First-principles data

Li2MnBr2Cl2 (Cmmm, #65), (1,1) superlattice by WC -> mean atomic volume 21.3 Å^3/atom
B5AlN4As2 (R3, #146) by r2SCAN -> mean atomic volume 9.6 Å^3/atom